Calculated properties

compound & space group & functional & DMC correction to E_coh [eV/atom] \\
\hline
ClF2 & P-1 & diffusion Monte Carlo on cohesion (with LDA's fixed nodes, against r2SCAN+rVV10) & -0.28 \\
cubic ZrBaO₃ & Pm3̄m, #221 & diffusion Monte Carlo on cohesion (with LDA's fixed nodes, against r2SCAN+rVV10) & -0.17 \\
orthorhombic Be₄SrBaAs₄ & Cmmm, #65 & diffusion Monte Carlo on cohesion (with LDA's fixed nodes, against r2SCAN) & -0.24 \\
orthorhombic CaSrSi & Pnma, #62 & diffusion Monte Carlo on cohesion (with LDA's fixed nodes, against r2SCAN) & -0.20 \\
orthorhombic YLaO₃ & Pnma, #62 & diffusion Monte Carlo on cohesion (with LDA's fixed nodes, against r2SCAN) & 0.10 \\
monoclinic NH₄HCO₂ & Pc, #7 & diffusion Monte Carlo on cohesion (with LDA's fixed nodes, against r2SCAN+rVV10) & 0.00 \\